amorphous 43.5Nb2O5–30.4La2O3–26.1HfO2 (mol%) was studied in r2SCAN+rVV10 (remark: a learned potential made the glass), where its mean Born charge (Hf) equals 5.18 e, its mean Born charge (La) equals 4.44 e, its mean Born charge (Nb) equals 5.62 e and its mean Born charge (O) equals -2.48 e.

Within r2SCAN, CrNiRhIr in Pmm2 is found to have a reflectance (450 nm) of 65 %, a reflectance (550 nm) of 68 %, a reflectance (633 nm) of 69 % and a reflectance (650 nm) of 69 %.

ZrAuAg2 in I4/mmm, #139 was studied in HSE06, where its volume equals 18.3 Å³/atom.

Within r2SCAN+rVV10, PNF2 in Cmc2_1, #36 is found to have an electron density of states mass of 0.57 m_e, an effective density of conduction states at 300 K of 1.1e+19 per cm³, a distance to the next conduction band of 0.49 eV, a hole mass of 2.8 m_e, a hole density of states mass of 11 m_e and an effective density of valence states at 300 K of 8.8e+20 per cm³.

Within r2SCAN, Cu3GeSe2S2 in C2, #5 is found to have a permittivity at 633 nm (ε1) of 6.5 and a permittivity at 633 nm (ε2) of 4.5.

the Zr3Au2In (101) surface in P4/mmm, #123 (d_slab = 12.0 Å) was studied in HSE06, where its computed band gap equals 0.00 eV.

A Ru vacancy (V_Ru) in RuPSe in P2_1/c, #14 (at the chemical potential limit most favorable to the defect) was studied in r2SCAN with HSE06 band edges (remark: further charges may be stable), where its formation energy with Fermi level at valence band top (charge +4) equals 2.49 eV, its formation energy with Fermi level at valence band top (charge +3) equals 2.37 eV, its formation energy with Fermi level at valence band top (charge +1) equals 2.11 eV, its formation energy with Fermi level at valence band top (charge 0) equals 2.51 eV, its formation energy with Fermi level at valence band top (charge -1) equals 3.13 eV and its formation energy with Fermi level at valence band top (charge -2) equals 3.85 eV.

Neutral N at an interstitial site (N_i) in Y3PdAuAgIn3 in P3, #143 (27-atom cell, chemical potentials of the pure elements) was studied in r2SCAN, where its formation energy equals -0.19 eV.